Calculated properties

HSE06 gives CsLuMo2O8 in P-3m1 a magnetization M of 0.00 μ_B/atom.

r2SCAN predicts that ScRuP in P-62m, no. 189 has a magnetization M of 0.00 μ_B/atom.

r2SCAN gives ScMo3C4 in Pm-3m, no. 221 a magnetization M of 0.00 μ_B/atom.

r2SCAN gives Co3Be4As in R-3m, no. 166 a magnetization M of 0.00 μ_B/atom.

r2SCAN predicts that GeBr2 in Pnma, no. 62 has a magnetization M of 0.00 μ_B/atom.

r2SCAN predicts that RbLu(O2)2 in I-42d, no. 122 has a magnetization M of 0.00 μ_B/atom.

PBE gives SrIr2B2 in Fddd, no. 70 a magnetization M of 0.00 μ_B/atom.

r2SCAN gives Na2CaSb4O12 in R-3, no. 148 a magnetization M of 0.00 μ_B/atom.

HSEsol predicts that RbPbSb in P63mc, no. 186 has a magnetization M of 0.00 μ_B/atom.

HSEsol predicts that cubic CsSnBr3 in Pm-3m has a magnetization M of 0.00 μ_B/atom.

r2SCAN predicts that K2Be5P4 in Cm has a magnetization M of 0.00 μ_B/atom.

PBE gives LaFe3P in P4/nmm, no. 129 a magnetization M of 0.00 μ_B/atom.

r2SCAN predicts that GeNb3Se6 in P63/mcm, no. 193 has a magnetization M of 0.00 μ_B/atom.

r2SCAN predicts that GeNb2O7 in P2/c, no. 13 has a magnetization M of 0.00 μ_B/atom.

r2SCAN+rVV10 predicts that NaScI3 in P6322, no. 182 has a magnetization M of 0.00 μ_B/atom.

r2SCAN gives Ba2CuTcO6 in I4/mmm, no. 139 (remark: the magnetic order is undecided) a magnetization M of 0.16 μ_B/atom.

rev-vdW-DF2 predicts that Hg3PoF6 in P1, no. 1 has a magnetization M of 0.00 μ_B/atom.

r2SCAN gives BiTi2NS2 in R-3m a magnetization M of 0.00 μ_B/atom.

r2SCAN gives MnCu4In in P63mc a magnetization M of 0.71 μ_B/atom.

r2SCAN gives V3Ni20B6 in Fm-3m, no. 225 (remark: the magnetic order is undecided) a magnetization M of 0.05 μ_B/atom.

r2SCAN predicts that PbGeF6 in R-3m, no. 166 has a magnetization M of 0.00 μ_B/atom.

r2SCAN+U gives MnCrO4 in I-4 a magnetization M of 0.00 μ_B/atom. In experiments on Mn0.5Cr0.5O2 (alloy, orthorhombically distorted rutile, CaCl2 type, Pnnm), the saturation moment per atom is 0.107 μB.

r2SCAN+rVV10 predicts that SrEu(SO3)2 in Pm, no. 6 (remark: the magnetic order is undecided) has a magnetization M of 0.70 μ_B/atom.

LDA predicts that CoNiGe2 in P4/mmm, no. 123 has a magnetization M of 0.04 μ_B/atom.